Calculated properties

Cu1 Eu1 F1 S1 in P4/nmm (uniaxial [001] strain of -1%) was studied in DFT (LDA), where its total magnetic moment per atom equals 1.75 μ_B/atom.